PaUO$_{4}$ (protactinium uranium oxide) (P4/mmm) by r²SCAN+U -> magnetic moment 0.50 μB per atom
TlNiGaO$_{4}$ (thallium nickel gallium oxide) (Imma) by r²SCAN+U -> magnetic moment 0.00 μB per atom
FePd3Au (C2/c) by r²SCAN -> magnetic moment 0.81 μB per atom
VAu5BeSb3 (P4/m) by r²SCAN+rVV10 -> magnetic moment 0.00 μB per atom
MnFePtNi5 (Amm2), on the lattice of MnFeCoNi5 by HSEsol -> magnetic moment 1.43 μB per atom
ZnGaNOF6 (P3) by HSE06+D3 -> magnetic moment 0.00 μB per atom
Mo-Mn compound MoMn$_{5}$ (F$\bar{4}$3m) by r²SCAN -> magnetic moment 0.00 μB per atom
Nb$_{3}$VS$_{6}$ (niobium vanadium sulfide) (P6$_{3}$22) by r²SCAN -> magnetic moment 0.00 μB per atom
NbTiAsSe (Pmc2$_{1}$) by PBEsol -> magnetic moment 0.00 μB per atom
KBa2BiFe4O10 (P63mc) by r²SCAN -> magnetic moment 0.00 μB per atom
Cr3CAs (Cmcm) by PBEsol -> magnetic moment 0.00 μB per atom
BiNpCl$_{6}$ (bismuth neptunium chloride) (R$\bar{3}$) by r²SCAN+rVV10 -> magnetic moment 0.50 μB per atom
γ′-trinickel aluminide (Pm$\bar{3}$m) by revPBE -> magnetic moment 0.19 μB per atom; vs lab value: saturation moment per atom 0.0563 μB (magnetization measurement)
rubidium magnesium phosphate (RbMgPO$_{4}$) (Pna2$_{1}$) by r²SCAN -> magnetic moment 0.00 μB per atom
PbIn$_{2}$O$_{5}$ (lead indium oxide) (Cmcm) by r²SCAN -> magnetic moment 0.00 μB per atom
InSn$_{2}$As$_{2}$ (indium tin arsenide) (R$\bar{3}$m) by vdW-DF3-opt2 -> magnetic moment 0.00 μB per atom
Ti$_{9}$Sn$_{4}$O$_{26}$ (titanium tin oxide) (P4$_{2}$/mnm) by B3LYP -> magnetic moment 0.00 μB per atom
Ti$_{2}$VO$_{5}$ (titanium vanadium oxide) (C2/c) by HSE06 -> magnetic moment 0.00 μB per atom
Ca$_{3}$TiO$_{5}$ (calcium titanium oxide) (P4/nmm) by r²SCAN -> magnetic moment 0.00 μB per atom
Fe$_{4}$Cu$_{2}$CaBa$_{4}$F$_{28}$ (C2) by r²SCAN+U -> magnetic moment 0.51 μB per atom
WMgSrBaO$_{6}$ (F$\bar{4}$3m) by r²SCAN -> magnetic moment 0.00 μB per atom
CsCoNpSe$_{3}$ (cesium cobalt neptunium selenide) (Cmcm) by r²SCAN+rVV10 -> magnetic moment 0.00 μB per atom
MnGeO$_{4}$ (I4$_{1}$md) by r²SCAN+U -> magnetic moment 0.00 μB per atom
Li-Gd-Pd-Sn compound LiGdPdSn (F$\bar{4}$3m) by r²SCAN -> magnetic moment 0.00 μB per atom